First-principles data

Within PET-MAD-S 1.6 (machine-learned potential), Hf2NbAg (space group P4/mmm, No. 123) is found to have a shear modulus (Hill average) of 37.86 GPa, a Young's modulus (Hill average) of 102.1 GPa, an elastic constant C11 of 136.5 GPa, an elastic constant C12 of 114.8 GPa, an elastic constant C13 of 92.70 GPa and an elastic constant C33 of 137.3 GPa. Within GGA-PBEsol, PbPtO4 (space group P2/m, No. 10) (on the lattice of SnPtO4) (remark: doubtful) is found to have a calculated smallest direct gap of 0.662 eV. BaAg2SnSe4 (space group I222, No. 23) was studied in r2SCAN+rVV10, where its bulk modulus equals 37 GPa. the Ti3Pt5/Ge(100) metal-semiconductor junction was studied in r2SCAN with HSE06 band edges (remark: this method failed its lab check), where its electron barrier equals 0.44 eV and its hole barrier equals 0.22 eV. Within r2SCAN+rVV10, K3TeF (space group Pm-3m, No. 221) is found to have a net moment of 0.00 μB per atom. Sr2CoO2ClI (space group I4mm) was studied in PBEsol+DMFT, where its largest lasting moment of a d shell in the paramagnet equals 2.866 μB and its largest instantaneous moment of a d shell equals 2.895 μB. Within the bands' velocities (r2SCAN, with PBEsol's spin-orbit correction), Ta4C3 (space group P63/mmc) (spin-orbit: if heavy) is found to have a plasma energy in r2SCAN, with any correction for spin-orbit coupling of 3.04 eV. Ba2PtNiS6 (space group Fm-3m, No. 225) was studied in PBEsol+DMFT, where its largest lasting moment of a d shell in the paramagnet equals 0.117 μB, its largest instantaneous moment of a d shell equals 1.059 μB and its mass enhancement of the quasiparticles equals 1.043. Within GGA-PBEsol, In2CoSn (space group P63/mmc, No. 194) (remark: doubtful) is found to have a net moment of 0.16 μB per atom. Within r2SCAN meta-GGA, Sc6CoGa5 (space group Cmmm, No. 65) is found to have an electrons per atom (filled shells, Sc 3d) of 1.9, a band centre from the Fermi level (filled shells, Sc 3d) of -1.93 eV, an electrons per atom (filled shells, Co 3d) of 7.7, a band centre from the Fermi level (filled shells, Co 3d) of -2.40 eV, an electrons per atom (filled shells, Ga 4s) of 1.2 and a band centre from the Fermi level (filled shells, Ga 4s) of -6.73 eV. Within r2SCAN+rVV10, Li2Ba2ThS5 (space group C2/m, No. 12) is found to have a net moment of 0.00 μB per atom. Within r2SCAN+rVV10, MnTa2S5 (space group Cmcm, No. 63) is found to have a nearest neighbours (Mn–S) of 2.27 Å and a nearest neighbours (Ta–S) of 2.44 Å.